Calculated properties

spin-polarised G0W0@HSE06 (with r²SCAN+U's spin-orbit coupling added) run on CuCd4O5 (I4/m), start: HSE06 finished: Eg (HSE06+G0W0+SOC) = 1.28 eV, energy separation between spin-up and spin-down conduction band minima from one-shot GW on HSE06 with spin-orbit interaction = 0.00 eV, separation between the CBM and the lowest empty d state in spin-orbit-corrected one-shot GW starting from HSE06 = 2.09 eV
spin-polarised G0W0@HSE06 (with r²SCAN+U's spin-orbit coupling added) run on Cu3Mn2SbO6 (C2/m), start: HSE06 finished: Eg (HSE06+G0W0+SOC) = 2.67 eV, energy separation between spin-up and spin-down conduction band minima from one-shot GW on HSE06 with spin-orbit interaction = 0.00 eV, separation between the CBM and the lowest empty d state in spin-orbit-corrected one-shot GW starting from HSE06 = 2.86 eV